Computed values

[PET-OMAD-S (machine-learned potential)] Au₃Ag₄Sn₂ (space group C2/m): cell volume = 324.9 Å³, number of atoms in the cell = 18
[DFT-r2SCAN] SrMgAsO₄F (space group C2/c): unit-cell volume (Z = 4) = 415.0 Å³
[DFT-PBEsol] FeMn (space group Pmma): volume of the unit cell = 40.09 Å³, number of formula units Z = 2
[spline MEAM (force field)] Ti (titanium) (space group P6/mmm): cell volume V = 51.72 Å³, number of atoms in the cell = 3
[DFT-PBE] Cu₂InGaO₄ (space group P3̄m1): cell volume = 102.9 Å³, number of formula units Z = 1
[r²SCAN+D3(BJ)-ATM] Nb₂IrPdSi₂ (space group Pmc2₁): volume of the unit cell (Z = 2) = 177.4 Å³, volume per atom = 14.78 Å³
[rVV10] Sb2Se3 (space group C2/m): unit cell volume = 282.1 Å³, number of formula units Z = 2
[r²SCAN+SOC] Ta₂TiC₃ (space group P4/nmm): unit cell volume = 129.7 Å³, number of atoms in the cell = 12, volume per atom = 10.81 Å³
[PET-OMAD-S (machine-learned potential)] Sr₃BiO (space group Pm3̄m): unit cell volume = 134.7 Å³, number of atoms in the cell = 5, volume per atom = 26.94 Å³
[DFT-r2SCAN] TaAsO₅ (space group P4/n): conventional cell volume = 173.4 Å³, number of formula units Z = 2
[DFT-r2SCAN] Mn2Co2NiRhSn2 (space group P-4m2): volume of the conventional unit cell (8 atoms) = 112.2 Å³, volume per atom = 14.02 Å³
[MS-B86bl] Ga5As4P (space group Imm2): unit-cell volume = 454.4 Å³, number of formula units Z = 2, volume per atom = 22.72 Å³
[DFT-PBEsol] Ca₂MoCuN₂ (space group Pmmm) (remark: doubtful: it relaxed to a cell whose proportions differ from the given one's by over 8%): cell volume = 95.87 Å³, number of atoms in the cell = 6
[DFT-PBE] InAlPSb (space group R3m): volume of the unit cell (hexagonal axes) = 336.3 Å³, number of formula units Z = 3
[DFT-PBEsol] Zn₃Si₂GeP₆ (space group C2): volume of the conventional unit cell = 455.9 Å³, number of formula units Z = 2
[DFT (LDA)] Ga₂Al₂P₃As (space group P3m1): unit cell volume = 163.4 Å³, number of formula units Z = 1
[DFT-PBEsol] TiPdRhGa (space group I4̄m2): volume of the conventional unit cell (Z = 2) = 113.1 Å³
[DFT-PBEsol] LaBr₂Cl (space group Pm): unit cell volume (Z = 2) = 229.4 Å³
[DFT-r2SCAN] Ti₃Al (trititanium aluminide) (space group Pmmn): unit cell volume = 133.1 Å³, number of atoms in the cell = 8
[DFT-HSE06] SrFeO₆I (space group P312) (remark: not the ground state): conventional cell volume = 125.2 Å³, number of atoms in the cell = 9, volume per atom = 13.91 Å³
[r²SCAN+U+rVV10] FeSb(PO₄)₂ (space group P2₁/m): unit cell volume = 299.3 Å³, number of formula units Z = 2
[SG4] PbSeS (space group Pmn2₁): cell volume = 173.3 Å³, number of formula units Z = 2
[DFT-HSE06] BaMgIn2 (space group Fm-3m): unit cell volume (Z = 4) = 481.8 Å³, volume per atom = 30.11 Å³
[DFT-HSE06] HfTiOS (space group P63mc): conventional cell volume (Z = 2) = 103.9 Å³